Simulation summary

Calculations on VHfS4 (P-6m2) with r2SCAN+D3(BJ) yield a net magnetization of 0.17 μ_B/atom. Calculations on La2NiPt4As3 (P-4m2) with r2SCAN meta-GGA yield a density of states at the Fermi level of 0.63 per eV per atom. Calculations on Si2O3Cl2 (R-3) with r2SCAN+rVV10 yield a CBM effective mass of 0.62 m_e. Calculations on VRuPtAu (Pmmm) with DFT-LDA yield a net magnetization of 0.11 μ_B/atom. Calculations on CsCuPS4 (I4/mcm) with HSE06 hybrid DFT yield a calculated lowest direct bandgap of 2.01 eV. With r2SCAN+U shifted to the HSE06 gap, we obtain for MnCr2WO8 (Cmmm) a calculated absorption onset energy minus bandgap of 0.32 eV, a lowest photon energy with direct absorption coefficient α_dir ≥ 10 μm⁻¹ of 2.48 eV, a linear absorption coefficient (direct transitions, 589 nm) of 5.9 per μm and a limiting efficiency of a 0.5-micrometre-thick solar cell based on the direct absorption spectrum of 19.5 %. Calculations on V3Se4 (C2/m) with PBEsol+DMFT (remark: not the ground state) yield a maximum long-time d-shell magnetic moment in the paramagnetic phase of 2.151 μ_B and a max. d-shell μ_inst of 2.577 μ_B. With r2SCAN+rVV10, we obtain for the Ru(0001)/ML ZrSe3 contact (remark: the sheet didn't stay whole) an unrelaxed work of separation W_sep of 2.195 J m-2, an out-of-plane spacing between the 2D layer and the electrode of 2.25 Å, a WF of the contact of 5.111 eV and an E_vac(with sheet) − E_vac(without sheet) of -0.221 eV. Calculations on Zr3RuIr2 (Cmmm) with r2SCAN meta-GGA yield a Zr 4d partial density of states at the Fermi level per eV per Zr atom of 0.66, a Ru 4d partial density of states at the Fermi level per eV per Ru atom of 0.65 and an Ir 5d partial density of states at the Fermi level per eV per Ir atom of 0.48. Calculations on Ga3SiCN3 (Pm) with r2SCAN meta-GGA yield a C46 of 3.1 GPa. With HSE06 hybrid DFT, we obtain for Ca2ScWO6(10-1) (P21/c) (O termination above O and O, from the bulk band edges) a surface IP of 3.51 eV. Calculations on BaCuO2(O2) (P-1) (T = 300 K) with r2SCAN meta-GGA yield a median mean free path Λ of thermal energy carriers of 22 nm, a median group velocity of heat-carrying phonons of 2.2 km s⁻¹ and a κ-weighted median phonon relaxation time of 8.9 ps. Calculations on MnRh3Zn4 (P4/mmm) with r2SCAN meta-GGA yield a K0 of 158 GPa. With r2SCAN meta-GGA, we obtain for ordered CuSe1.5S0.5 (Pm) a plasma energy of 4.62 eV, an RMS Fermi velocity of 5.81 ×10⁵ m/s, a figure of merit ρ0λ of 13.8 ×10⁻¹⁶ Ω m², a smallest principal plasma frequency of 4.01 eV, a largest principal value of ωp of 5.12 eV and a resistivity × MFP along the best axis of 11.5 ×10⁻¹⁶ Ω m². Calculations on Ba3Fe2TiO9 (P63mc) with r2SCAN+U yield a volume of 13.1 Å3/atom. With r2SCAN meta-GGA, we obtain for Sc2MnZn3 (P63/mmc) a density of states at the Fermi level of 0.67 per eV per atom.